Simulation summary

formula & space group & system & method & remark & result \\
\hline
Sr3PdAs4 & Immm & - & r2SCAN meta-GGA & without LO-TO splitting & highest Γ-point phonon frequency 235 cm-1 \\
Na3Ba(O2)4 & I4/mmm & - & r2SCAN meta-GGA & - & CIELAB lightness 24; CIELAB a* 29; CIE b* 9; CIE 1976 a,b chroma 31 \\
BaCu2Al3 & P6/mmm & - & r2SCAN meta-GGA & - & ΔH_f -0.24 eV per atom \\
GeAs2Se5 & P4/mmm & - & r²SCAN+rVV10 & - & ΔH_f 0.09 eV per atom \\
cubic spinel ZnIn2O4 & - & manganese at the zinc position (MnZn) & HSE06 hybrid DFT & - & transition level ε(3+/2+) measured from the VBM 0.46 eV; transition level ε(3+/2+) measured down from the CBM 2.50 eV; transition level ε(2+/+) measured from the VBM 0.57 eV; transition level ε(2+/+) measured down from the CBM 2.38 eV; transition level ε(+/0) measured from the VBM 1.10 eV; transition level ε(+/0) measured down from the CBM 1.85 eV \\
Ta2Nb2AsP3 & Cm & - & PET-OMat-S (machine-learned potential) & - & ΔH_f -0.86 eV per atom \\
Hf4CuGaC2 & P-6m2 & - & SevenNet-0 (machine-learned potential) & - & volume per atom 16.2 Å^3/atom \\
LuMoO4 & C2/c & - & HSE06 hybrid DFT & - & calculated smallest direct gap 1.56 eV \\
KMgP & P4/nmm & - & r2SCAN meta-GGA & - & static k value 10.2 \\
YCoSiN & P4/nmm & - & r2SCAN meta-GGA & - & imaginary part of the interband dielectric function at 3 eV 7.7; imaginary part of the interband dielectric function at 5 eV 7.4 \\
Mg3ZnTe4 & P-43m & +4.5% biaxial strain in the (111) plane, other dimensions held & PET-OMAD-S (machine-learned potential) & - & total energy per atom referenced to zero strain 32.47 meV/atom; mean biaxial stress (tension positive) 3.295 GPa \\
GdNi0.75Fe0.25O3 & Pnma & random alloy & r²SCAN+U & - & average magnitude of the local Gd spin moment (atomic spheres) 6.86 μ_B; average magnitude of the local Ni spin moment (atomic spheres) 1.28 μ_B; average magnitude of the local Fe spin moment (atomic spheres) 3.67 μ_B; average magnitude of the local O spin moment (atomic spheres) 0.05 μ_B \\
Hf2Si3As(010) surface & Cmcm & - & the study of adsorption in HSE06 (starting from r²SCAN's structures) & - & H adsorption energy (HSE06) -0.50 eV; adsorption energy E_ads of OH calculated with the HSE06 hybrid functional 0.21 eV; HSE06 adsorption energy difference E_ads(H) − E_ads(OH) -0.71 eV \\
Mg2MnGa3(111) surface & Cmcm & - & r2SCAN meta-GGA & - & γ_surf 0.94 J/m2 \\
GdBiO4 & P21/c & at 600 K & r2SCAN meta-GGA & - & single-grain lattice thermal conductivity κ_l (a axis, 100 nm grain) 1.1 W/(m·K); lattice thermal conductivity along the b axis within a single 100 nm grain 1.6 W/(m·K); κ_L ∥ c (within one 100 nm grain) 1.7 W/(m·K) \\
Sr2Au3Ge5 & Ibam & - & r2SCAN meta-GGA & - & density of states at the Fermi energy including spin-orbit interaction 0.32 per eV per atom \\